Formula  Space group  Method  n_o(589 nm)  n_c(589 nm)
rhombohedral Hf1 I6 Tl2  R-3, No. 148  r2SCAN+rVV10 shifted to the HSE06 gap  2.58  2.45